DFT results

[derived from the study of a defect (r2SCAN, against HSE06's band edges), and from the study of self-trapping (r2SCAN, with the carrier's self-interaction removed)] beta-trilithium tantalate, H in an interstitial position: energy cost of replacing a hole with a proton = -1.29 eV